Task: estimate the r2SCAN result for ZrMg2N2 (space group P-3m1).
Answer: unit cell volume 68.41 Å³ and number of atoms in the cell 5

Q: What does GFN1-xTB (tight binding) give for AlIn3N4 (space group R3m)?
A: The unit cell volume (hexagonal axes, 24 atoms) is 386.3 Å³.

Q: What does r2SCAN give for VPt3 (space group Pm-3m)?
A: The unit cell volume (4 atoms) is 59.23 Å³ and the volume per atom is 14.81 Å³.

Q: What does AM05 give for Ge3Si (space group P3m1)?
A: The unit cell volume is 178.3 Å³, the number of formula units Z is 2 and the volume per atom is 22.29 Å³.

Task: estimate the MACE-MPA-0 (machine-learned potential) result for Cu3AgCd2Si2Se4Te4 (space group C2).
Answer: unit cell volume (Z = 2) 859.7 Å³ and volume per atom 26.87 Å³

Q: What does r2SCAN give for NaSnAs (space group P63mc)?
A: The unit cell volume is 163.9 Å³, the number of formula units Z is 2 and the volume per atom is 27.32 Å³.

Task: estimate the r2SCAN result for InYO3 (space group Pnma).
Answer: unit cell volume (Z = 4) 258.6 Å³

Q: What does PBEsol give for AlInNa2Se4 (space group I-4)?
A: The unit cell volume is 444.6 Å³ and the number of atoms in the cell is 16.

Q: What does LDA give for SrAg2S2 (space group I4/mmm)?
A: The unit cell volume is 197.5 Å³ and the number of formula units Z is 2.

Q: What does optB88-vdW give for CsCl-type AgLa (space group Pm-3m)?
A: The unit cell volume (Z = 1) is 55.21 Å³.

Task: estimate the r2SCAN result for CoB (space group Pnma).
Answer: unit cell volume (8 atoms) 60.40 Å³

Q: What does MACE-MPA-0 (machine-learned potential) give for Sb2GaAlN4 (space group P3m1)?
A: The unit cell volume is 246.1 Å³, the number of formula units Z is 2 and the volume per atom is 15.38 Å³.

Q: What does r2SCAN give for double perovskite OsZnSr2O6?
A: The unit cell volume (Z = 2) is 246.8 Å³.

Task: estimate the LDA result for GeVCSn (space group R3m).
Answer: unit cell volume (hexagonal axes, Z = 3) 204.4 Å³ and volume per atom 17.03 Å³

Q: What does r2SCAN+rVV10 give for CuAg2Sc3 (space group P-3m1)?
A: The unit cell volume is 225.1 Å³ and the number of atoms in the cell is 12.

Task: estimate the r2SCAN+rVV10 result for ZnTl2RbCl5 (space group I4/mcm).
Answer: unit cell volume 997.2 Å³ and number of atoms in the cell 36

Q: What does r2SCAN give for Zr3P (space group I-4)?
A: The unit cell volume (32 atoms) is 634.9 Å³.

Q: What does LDA give for RuCoAl (space group Cmcm)?
A: The unit cell volume is 146.1 Å³, the number of atoms in the cell is 12 and the volume per atom is 12.18 Å³.

Task: estimate the PET-MAD-S 1.6 (machine-learned potential) result for In3AlAg4Mg2Sr2 (space group Cm).
Answer: unit cell volume 578.1 Å³, number of formula units Z 2 and volume per atom 24.09 Å³

Task: estimate the r2SCAN result for CoFeCeP2 (space group I-4m2).
Answer: unit cell volume (10 atoms) 149.3 Å³ and volume per atom 14.93 Å³

Task: estimate the LDA result for L12 Al3Sc (space group Pm-3m).
Answer: unit cell volume 65.46 Å³, number of atoms in the cell 4 and volume per atom 16.37 Å³

Q: What does r2SCAN give for Pt5Co3 (space group P4/mmm)?
A: The unit cell volume (Z = 1) is 111.1 Å³.

Task: estimate the PBEsol result for Cd3HgS4 (space group P-43m).
Answer: unit cell volume 198.9 Å³ and number of formula units Z 1

Task: estimate the r2SCAN+rVV10 result for Sn2Mg2Th (space group P-3m1).
Answer: unit cell volume (5 atoms) 141.3 Å³